Computed values

Q: What does r2SCAN meta-GGA give for Pt6GaSn in P4/mmm?
A: The enthalpy of formation is -0.43 eV per atom.

Q: What does HSE06 hybrid DFT give for orthorhombic VAu in #51?
A: The enthalpy of formation is 0.06 eV per atom.

Task: estimate the r²SCAN+rVV10 result for C6H10Br2N2 in P21/c.
Answer: enthalpy of formation -0.24 eV per atom

Q: What does r²SCAN+SOC give for orthorhombic Ti3Ga in #59?
A: The enthalpy of formation is -0.35 eV per atom.

Task: estimate the r2SCAN meta-GGA result for rhombohedral BaZr4(AsO4)6 in #148.
Answer: enthalpy of formation -2.33 eV per atom

Task: estimate the HSEsol result for Tl2Cd2(SO4)3 in P213.
Answer: enthalpy of formation -1.46 eV per atom

Task: estimate the r2SCAN meta-GGA result for tetragonal Sr2Ag4AuGa3 in #115.
Answer: enthalpy of formation -0.31 eV per atom

Q: What does r2SCAN meta-GGA give for trigonal TlAgZnF6 in #163?
A: The enthalpy of formation is -1.98 eV per atom.

In experiments on LiF (Fm-3m), the formation enthalpy is -616 kJ/mol (298 K).
Task: estimate the rVV10 result for lithium fluoride.
Answer: enthalpy of formation -3.11 eV per atom

Task: estimate the TM result for monoclinic GaAl3N3As in #8.
Answer: enthalpy of formation -0.65 eV per atom

Q: What does HSE06 hybrid DFT give for tetragonal CdCoSnSe4 in #82 (remark: not the ground state)?
A: The enthalpy of formation is -0.60 eV per atom.

Task: estimate the r2SCAN meta-GGA result for monoclinic Cs2BaP2O7 in #14.
Answer: enthalpy of formation -2.71 eV per atom

Q: What does r²SCAN+rVV10 give for tetragonal nickel monophosphide in #139 (no spin)?
A: The enthalpy of formation is -0.37 eV per atom.

Task: estimate the HSE06 hybrid DFT result for SnGe7Si4 in Pm (remark: doubtful: it includes the strain energy of another functional's geometry).
Answer: enthalpy of formation 0.04 eV per atom

Q: What does SevenNet-l3i5 (machine-learned potential) give for MgIn2SiSe6 in R-3?
A: The enthalpy of formation is -0.49 eV per atom.

Task: estimate the DFT (PBEsol) result for monoclinic Zr2Ta2Pt4SiGe3 in #6 (1 + 1 superlattice).
Answer: enthalpy of formation -0.82 eV per atom

Task: estimate the r²SCAN+rVV10 result for cubic Y2Ir6B in #225.
Answer: enthalpy of formation -0.70 eV per atom

Task: estimate the AM05 result for Nb2WMo9 in Immm (remark: doubtful: it includes the strain energy of another functional's geometry).
Answer: enthalpy of formation -0.06 eV per atom

Q: What does r²SCAN+rVV10 give for trigonal Si2O3NH in #144?
A: The enthalpy of formation is -2.26 eV per atom.

Task: estimate the r2SCAN meta-GGA result for Ba9PdPt3 in P21/m.
Answer: enthalpy of formation -0.56 eV per atom

Task: estimate the r²SCAN+U+rVV10 result for cubic Cs4Mn3InCl12 in #229.
Answer: enthalpy of formation -1.89 eV per atom

Task: estimate the r2SCAN meta-GGA result for orthorhombic lithium hexachloroiridate(IV) in #58.
Answer: enthalpy of formation -1.27 eV per atom

Task: estimate the r²SCAN+rVV10 result for NaLi2ICl6 in P1.
Answer: enthalpy of formation -1.34 eV per atom

Q: What does rev-vdW-DF2 give for orthorhombic Pt2Co3Cu3 in #21?
A: The enthalpy of formation is 0.03 eV per atom.